DFT results

Ti2InSi (P4/mmm, no. 123) by TPSS → volume of the unit cell (Z = 1) 65.74 Å³
HfRuRh2B (P4/mmm) by OFR2 → cell volume 67.80 Å³, number of formula units Z 1
ordered Si0.5Ge0.25Sn0.25 (Pmm2, no. 25) by GFN1-xTB (tight binding) → unit cell volume 98.65 Å³, number of atoms in the cell 4
YPtAl3 (I4mm, no. 107) by DFT-r2SCAN → volume of the unit cell 190.4 Å³, number of formula units Z 2
Hf4N5 (C2/m, no. 12) by DFT-r2SCAN → volume of the conventional unit cell (Z = 2) 229.3 Å³, volume per atom 12.74 Å³
Ca3Ir2Ga2 (Pbcm, no. 57) by DFT-r2SCAN → volume of the conventional unit cell 616.0 Å³, number of atoms in the cell 28
B2 ZrRu by optB88-vdW → volume of the conventional unit cell (2 atoms) 34.84 Å³, volume per atom 17.42 Å³
SrLiIn4Pd2 (Immm) by SG4 → conventional cell volume 346.0 Å³, number of formula units Z 2
Hf5ZrGa3N3 (Cm, no. 8) by DFT-HSE06 → unit cell volume (Z = 2) 374.3 Å³
Nb3Mo (P4/mmm, no. 123) by DFT-r2SCAN → volume of the unit cell 69.08 Å³, number of atoms in the cell 4, volume per atom 17.27 Å³
In2SeS (Cm, no. 8) by r2SCAN+D3(BJ) → unit-cell volume 203.2 Å³, number of formula units Z 2
TiN (titanium(III) nitride) by DFT-r2SCAN → volume of the conventional unit cell (Z = 4) 76.24 Å³, volume per atom 9.530 Å³
CsTe2O6 (R-3m, no. 166) by DFT-r2SCAN → cell volume (hexagonal axes) 852.1 Å³, number of atoms in the cell 54
delta-Sb2Te by rVV10 → unit-cell volume 303.0 Å³, number of formula units Z 3
Ca5Pd24Ag3 (Cmm2) by DFT-r2SCAN → volume of the conventional unit cell 1052 Å³, number of atoms in the cell 64
Cd2GeSe4 (C2) by PET-OMAD-S (machine-learned potential) → conventional cell volume 363.2 Å³, number of formula units Z 2, volume per atom 25.95 Å³
Ta4CoRh (F-43m) by DFT-r2SCAN (remark: not the ground state; doubtful) → volume of the unit cell (24 atoms) 408.6 Å³
NbSi3C4 (P3m1, no. 156) by DFT-PBEsol → cell volume 89.83 Å³, number of formula units Z 1, volume per atom 11.23 Å³
Be2Si2P3Bi (C2) by DFT-PBEsol → volume of the unit cell (16 atoms) 298.4 Å³, volume per atom 18.65 Å³
PbSc2ZrO6 (P4/mmm, no. 123) by DFT-PBEsol → unit-cell volume 124.3 Å³, number of formula units Z 1
Cs2ZrO3 (cesium metazirconate) (Cmcm, no. 63) by DFT-r2SCAN → conventional cell volume 522.2 Å³, number of formula units Z 4
Mn3Pd7 (C2/m, no. 12) by MACE-MPA-0 (machine-learned potential) (remark: not the ground state) → cell volume (20 atoms) 307.7 Å³, volume per atom 15.38 Å³
NiO (nickelous oxide) (P42/mmc, no. 131) by DFT-PBE → cell volume 40.22 Å³, number of formula units Z 2
Cs4GaVAs4 (I222, no. 23) by PET-OMat-S (machine-learned potential) → volume of the unit cell 749.1 Å³, number of formula units Z 2
Cs2Li4AsSb (Pmm2, no. 25) by DFT-PBEsol → cell volume (8 atoms) 227.5 Å³
RhIr3Sb4Se4 (R3, no. 146) by DFT-r2SCAN → volume of the conventional unit cell (hexagonal axes) 724.7 Å³, number of atoms in the cell 36
inverse spinel nickel(II) aluminate (Imma, no. 74) by r2SCAN+U → cell volume 264.9 Å³, number of atoms in the cell 28, volume per atom 9.460 Å³
InAlS2 (Cm) by DFT-r2SCAN → unit cell volume 396.8 Å³, number of formula units Z 4
scheelite-type yttrium orthoarsenate (I41/a, no. 88) by PET-OMAD-S (machine-learned potential) → volume of the unit cell 280.2 Å³, number of atoms in the cell 24
Ti2In2N (C2/m, no. 12) by DFT-r2SCAN → cell volume 164.8 Å³, number of atoms in the cell 10, volume per atom 16.48 Å³
RaFeRuO6 (P312) by r2SCAN+U → unit-cell volume (Z = 1) 132.4 Å³
KScSTe (R3m, no. 160) by optB88-vdW → unit-cell volume (hexagonal axes, Z = 3) 327.1 Å³, volume per atom 27.26 Å³